Simulation summary

At the r²SCAN level, tetragonal Sc5 Y1 Zn4 (P4/mmm, No. 123) shows a volume-normalized absorption cross section of a small nanosphere in water (400–700 nm) of 20 μm²/μm³ and a volume-normalized absorption cross section of a small nanosphere in water (700–1350 nm) of 7.5 μm²/μm³.

According to r²SCAN, orthorhombic ordered AgTe0.5Se1.5 (Immm, No. 71) has a volume-normalized absorption cross section of a small nanosphere in water (400–700 nm) of 16 μm²/μm³ and a volume-normalized absorption cross section of a small nanosphere in water (700–1350 nm) of 2.8 μm²/μm³.